Computed values

| Formula | Space group | System | Theory | Remark | Result |
|---|---|---|---|---|---|
| Ag2In4AsPTe4 | C222 | - | BEEF-vdW | - | Voigt–Reuss–Hill shear modulus 14.54 GPa; Young's modulus (Voigt–Reuss–Hill average) 38.63 GPa; Γ-point frequency of the computational cell's topmost phonon branch 269.3 cm⁻¹; mixing energy relative to AgIn2AsTe2 and AgIn2PTe2 in the I-4m2 structure 0.075 meV per atom; Voigt-Reuss-Hill Poisson ratio ν_VRH 0.329; polycrystalline P-wave velocity 3.264 km/s |
| orthorhombic Sr2LiSi | Amm2 | - | MACE-MPA-0 (machine-learned potential) | doubtful: it relaxed to a cell whose proportions differ from the given one's by over 8% | Voigt–Reuss–Hill shear modulus 16.73 GPa; Young's modulus (Voigt–Reuss–Hill average) 42.09 GPa; Voigt-Reuss-Hill Poisson ratio ν_VRH 0.258; polycrystalline P-wave velocity 4.314 km/s; S-wave velocity of the polycrystalline material 2.464 km/s; Debye temperature from elastic wave velocities 257.6 K |
| tetragonal AgAl3As2Se2 | P-4m2 | - | PET-OMat-S (machine-learned potential) | - | Voigt–Reuss–Hill shear modulus 26.99 GPa; Young's modulus (Voigt–Reuss–Hill average) 70.00 GPa; elastic stiffness c11 103.6 GPa; elastic stiffness c12 23.53 GPa; elastic stiffness c13 44.53 GPa; elastic stiffness c33 84.54 GPa |
| CdGeIn4O8 | R3m | - | SevenNet-l3i5 (machine-learned potential) | - | Voigt–Reuss–Hill shear modulus 34.27 GPa; Young's modulus (Voigt–Reuss–Hill average) 93.10 GPa; elastic stiffness c11 172.8 GPa; elastic stiffness c12 88.63 GPa; elastic stiffness c13 81.82 GPa; elastic stiffness c33 142.8 GPa |
| cubic Lu6In2N | Fm-3m | with the lattice vectors of Sc6In2N | PET-OMat-S (machine-learned potential) | - | Voigt–Reuss–Hill shear modulus 61.97 GPa; Young's modulus (Voigt–Reuss–Hill average) 158.2 GPa; elastic stiffness c11 182.2 GPa; elastic stiffness c12 85.72 GPa; elastic stiffness c44 73.28 GPa; Voigt-Reuss-Hill Poisson ratio ν_VRH 0.276 |
| tetragonal Cs2SCl4Br2 | I4/mmm | - | PET-OMat-S+D3(BJ) (machine-learned potential) | - | Voigt–Reuss–Hill shear modulus 7.51 GPa; Young's modulus (Voigt–Reuss–Hill average) 19.05 GPa; elastic stiffness c11 23.20 GPa; elastic stiffness c12 7.95 GPa; elastic stiffness c13 10.62 GPa; elastic stiffness c33 18.61 GPa |
| cubic Mg2GeS4 | Fd-3m | - | GGA-PBEsol | - | Voigt–Reuss–Hill shear modulus 36.41 GPa; Young's modulus (Voigt–Reuss–Hill average) 94.02 GPa; elastic stiffness c11 111.1 GPa; elastic stiffness c12 56.93 GPa; elastic stiffness c44 44.40 GPa |
| rhombohedral Au2InSn4 | R-3m | - | r²SCAN | - | Voigt–Reuss–Hill shear modulus 12.50 GPa; Young's modulus (Voigt–Reuss–Hill average) 35.19 GPa; elastic stiffness c11 80.28 GPa; elastic stiffness c12 55.09 GPa; elastic stiffness c13 57.31 GPa; elastic stiffness c33 74.30 GPa |
| In4SeS3 | Cm | - | PET-MAD-S 1.6+D3(BJ) (machine-learned potential) | - | Voigt–Reuss–Hill shear modulus 15.70 GPa; Young's modulus (Voigt–Reuss–Hill average) 40.37 GPa; Voigt-Reuss-Hill Poisson ratio ν_VRH 0.286 |
| rhombohedral CaPt4In2Sn | R-3m | - | PET-OMat-S (machine-learned potential) | doubtful: it relaxed to a cell whose proportions differ from the given one's by over 8% | Voigt–Reuss–Hill shear modulus 16.15 GPa; Young's modulus (Voigt–Reuss–Hill average) 45.35 GPa; elastic stiffness c11 159.2 GPa; elastic stiffness c12 120.7 GPa; elastic stiffness c13 68.84 GPa; elastic stiffness c33 59.80 GPa |
| tetragonal CsAgCdTe2 | I-4m2 | - | BLYP | - | Voigt–Reuss–Hill shear modulus 6.02 GPa; Young's modulus (Voigt–Reuss–Hill average) 16.16 GPa; elastic stiffness c11 38.59 GPa; elastic stiffness c12 5.15 GPa; elastic stiffness c13 10.64 GPa |
| monoclinic ordered In0.75Al0.25Bi | Pm | - | MACE-MPA-0 (machine-learned potential) | - | Voigt–Reuss–Hill shear modulus 11.75 GPa; Young's modulus (Voigt–Reuss–Hill average) 31.60 GPa; Voigt-Reuss-Hill Poisson ratio ν_VRH 0.345; polycrystalline P-wave velocity 2.738 km/s; S-wave velocity of the polycrystalline material 1.331 km/s; Debye temperature from elastic wave velocities 132.7 K |
| tetragonal LaZrBi | P4/nmm | - | MACE-MPA-0 (machine-learned potential) | - | Voigt–Reuss–Hill shear modulus 19.69 GPa; Young's modulus (Voigt–Reuss–Hill average) 53.75 GPa; elastic stiffness c11 87.37 GPa; elastic stiffness c12 77.45 GPa; elastic stiffness c13 42.30 GPa; elastic stiffness c33 101.3 GPa |
| rhombohedral Mg2Pt3Si | R-3m | - | SevenNet-l3i5 (machine-learned potential) | - | Voigt–Reuss–Hill shear modulus 47.89 GPa; Young's modulus (Voigt–Reuss–Hill average) 129.8 GPa; elastic stiffness c11 221.6 GPa; elastic stiffness c12 120.9 GPa; elastic stiffness c13 98.13 GPa; elastic stiffness c33 275.0 GPa |